DFT results

Al(OH)2I·2H2O [#15]; r²SCAN+rVV10; heat capacity at 50 K and constant volume 35 J/(mol K); heat capacity at 100 K and constant volume 67 J/(mol K); heat capacity at 200 K and constant volume 126 J/(mol K); heat capacity at 298 K and constant volume 164 J/(mol K); heat capacity at 600 K and constant volume 216 J/(mol K); heat capacity at 1000 K and constant volume 242 J/(mol K)
MnGa4O8 [C2/m]; r²SCAN+U; heat capacity at 50 K and constant volume 23 J/(mol K); heat capacity at 100 K and constant volume 82 J/(mol K); heat capacity at 200 K and constant volume 178 J/(mol K); heat capacity at 298 K and constant volume 234 J/(mol K); heat capacity at 600 K and constant volume 295 J/(mol K); heat capacity at 1000 K and constant volume 313 J/(mol K)
BeO2Zn [#122]; r2SCAN meta-GGA; heat capacity at 50 K and constant volume 6.8 J/(mol K); heat capacity at 100 K and constant volume 20.4 J/(mol K); heat capacity at 200 K and constant volume 46.4 J/(mol K); heat capacity at 298 K and constant volume 65.6 J/(mol K); heat capacity at 600 K and constant volume 88.4 J/(mol K); heat capacity at 1000 K and constant volume 95.6 J/(mol K)
CuHfSn [#186]; r2SCAN meta-GGA; heat capacity at 50 K and constant volume 29.4 J/(mol K); heat capacity at 100 K and constant volume 55.5 J/(mol K); heat capacity at 200 K and constant volume 69.0 J/(mol K); heat capacity at 298 K and constant volume 72.0 J/(mol K); heat capacity at 600 K and constant volume 74.1 J/(mol K); heat capacity at 1000 K and constant volume 74.7 J/(mol K)
aluminium arsenate (AlAsO4) [#152]; r2SCAN meta-GGA; heat capacity at 50 K and constant volume 17.4 J/(mol K); heat capacity at 100 K and constant volume 41.4 J/(mol K); heat capacity at 200 K and constant volume 76.8 J/(mol K); heat capacity at 298 K and constant volume 99.6 J/(mol K); heat capacity at 600 K and constant volume 130.8 J/(mol K); heat capacity at 1000 K and constant volume 142.2 J/(mol K)
As2Se6Te [#12]; r²SCAN+rVV10; heat capacity at 50 K and constant volume 95.4 J/(mol K); heat capacity at 100 K and constant volume 171.0 J/(mol K); heat capacity at 200 K and constant volume 208.8 J/(mol K); heat capacity at 298 K and constant volume 216.9 J/(mol K); heat capacity at 600 K and constant volume 222.3 J/(mol K); heat capacity at 1000 K and constant volume 224.1 J/(mol K)
AgNa2Sb [#63]; r²SCAN+rVV10; heat capacity at 50 K and constant volume 47.2 J/(mol K); heat capacity at 100 K and constant volume 78.4 J/(mol K); heat capacity at 200 K and constant volume 93.6 J/(mol K); heat capacity at 298 K and constant volume 96.8 J/(mol K); heat capacity at 600 K and constant volume 99.2 J/(mol K); heat capacity at 1000 K and constant volume 99.6 J/(mol K)
platinum digermanide (PtGe2) [#58]; r2SCAN meta-GGA; heat capacity at 50 K and constant volume 24.3 J/(mol K); heat capacity at 100 K and constant volume 50.7 J/(mol K); heat capacity at 200 K and constant volume 67.2 J/(mol K); heat capacity at 298 K and constant volume 71.1 J/(mol K); heat capacity at 600 K and constant volume 73.8 J/(mol K); heat capacity at 1000 K and constant volume 74.4 J/(mol K)